With r2SCAN, we obtain for TiRh4Zn2Ge (P4/mmm) a cell volume per atom of 13.6 Å³/atom. Calculations on Ca2Bi2O2Se3 (C2/m) with r2SCAN (remark: without LO-TO splitting) yield a highest Γ-point phonon frequency of 541 1/cm. Calculations on the (100) surface of ZnSe (Pmmn) (8.0 Å film) with Stillinger-Weber (force field) yield a surface energy per unit area of 0.75 J m⁻². Experiment gives ZnSe (F-43m) a surface energy of 0.6 J/m² ((110) face, fracture energy, fracture experiments). With HSE06, we obtain for Mg substituting for Ta in Ba2LaTaO6 (R-3) (1 in 4) a calculated widest gap in the density of states around E_F of 3.761 eV, a calculated gap between the highest occupied and lowest unoccupied levels of 0.167 eV, a M_tot per cell of 3 μB and a max. atomic spin moment m_s of 0.472 μB.